Simulation summary

At the r2SCAN meta-GGA level, rhombohedral LaAmO4 (R-3m) shows a lanthanum electric field gradient (Vzz) of -0.16 ×10²¹ V/m², an asymmetry parameter of the electric field gradient at La of 0.00, a La quadrupolar coupling constant CQ (absolute value) of 0.802 MHz and a highest pure quadrupole resonance frequency of lanthanum of 0.172 MHz.
At the r2SCAN meta-GGA level, tetragonal MnPd5Ge (P4/mmm) shows a manganese electric field gradient (Vzz) of -0.40 ×10²¹ V/m², an asymmetry parameter of the electric field gradient at Mn of 0.00, a Mn quadrupolar coupling constant CQ (absolute value) of 3.18 MHz, a highest pure quadrupole resonance frequency of manganese of 0.953 MHz, a germanium electric field gradient (Vzz) of -0.46 ×10²¹ V/m² and an asymmetry parameter of the electric field gradient at Ge of 0.00.